Simulation summary

Ti2V3Ni (space group R-3m, #166) by DFT-LDA => unit cell volume (hexagonal axes) 241.4 Å³, number of formula units Z 3